Compound & Space group & Case & Method & Remark & Result \\
\hline
barium indium oxide (Ba3InO) & Pm-3m & (100) face, terminated by half a plane of Ba2O, with BaIn beneath & r²SCAN+rVV10 & - & directionally averaged tensile surface stress 0.8 N/m \\
Zr2Ta2FeCo intermetallic & P422 & 2/2 SL & r²SCAN & - & density of states within about 0.4 eV of the Fermi energy 1.084 states/eV per atom \\
GaAl5N4P2 & P3m1 & neutral Al-on-P antisite (AlP) (next to 4 Al), 36-atom supercell, elemental reference states & LDA & doubtful: it includes the strain energy of another functional's geometry & defect formation energy 2.29 eV \\
Ga3AlPAs3 & Amm2 & - & LDA & - & softest optical mode frequency at q = 0 (negative if unstable) 58.48 cm⁻¹ \\
niobium vanadium oxide (NbVO4) & C2 & - & r²SCAN+U & - & electron effective mass m* 0.68 m₀ \\
CuAu4 intermetallic & I4/mmm & - & r²SCAN & - & CIE L* 82; CIE a* 7; CIELAB yellow-blue coordinate b* 13; CIE 1976 a,b chroma 15 \\
2H-tungsten disulphide & P63/mmc & under biaxial strain of +1% in the (0001) plane & vdW-DF3-opt1 & - & E_strained − E_unstrained 2.966 meV atom⁻¹; direction-averaged in-plane stress σip (positive for tension) 2.861 GPa \\
magnesium zinc oxide (MgZnO2) & Pmc21 & substitutional Al impurity at the Mg site (AlMg), at the defect's most favorable μ limit & r²SCAN with HSE06 band edges & further charges may be stable & charge-state +1 formation energy (EF at the VB maximum) -3.01 eV; charge-state 0 formation energy (EF at the VB maximum) 0.77 eV \\
amorphous In52Sn28Zn20 oxide & - & - & r²SCAN+rVV10 & a learned potential made the glass & mass density 6.58 g/cm^3 \\
Ca2InMoO6 & P21/c & - & r²SCAN+U & - & Vzz(Ca) -2.88 ×10²¹ V/m²; quadrupole asymmetry parameter for calcium 0.67; magnitude of e²qQ/h at the Ca site 2.84 MHz; highest-frequency Ca NQR line 0.581 MHz; Vzz(In) 7.61 ×10²¹ V/m²; quadrupole asymmetry parameter for indium 0.40 \\
Ti3Ta6Mo2W intermetallic & Immm & - & EAM (force field) & - & V/N 17.2 Å³ per atom \\
beta-gallium(III) oxide & C2/m & F-Zr pair (FO–ZrGa) & HSE & F_O–Zr_Ga(0) has rearranged away from the named sites; at or just beyond a band edge in HSE06 & (2+/0) charge transition level above the VBM 4.20 eV; (2+/0) charge transition level below the CBM -0.02 eV \\
calcium plutonium telluride (Ca4PuTe5) & I4/mmm & - & r²SCAN+rVV10 & - & EF-referenced center of mass of the occupied Te 5p partial DOS -3.52 eV \\
calcium palladium arsenide (Ca2Pd3As5) & Ibam & - & r²SCAN & - & reflectance at a wavelength of 450 nm 45 %; reflectance at a wavelength of 550 nm 49 %; reflectance at a wavelength of 633 nm 53 %; reflectance at a wavelength of 650 nm 54 % \\
lithium cobalt oxide (Li7Co5O12) & P-1 & - & HSE & - & calculated direct gap Eg^dir 2.51 eV \\
CaNiGe2 & Cmcm & - & r²SCAN & - & elastic compliance S11 at 0 K 9.86 1/TPa; elastic compliance S22 at 0 K 10.7 1/TPa; elastic compliance S33 at 0 K 9.51 1/TPa; elastic compliance S12 at 0 K -3.41 1/TPa; elastic compliance S13 at 0 K -0.46 1/TPa; elastic compliance S23 at 0 K -4.99 1/TPa \\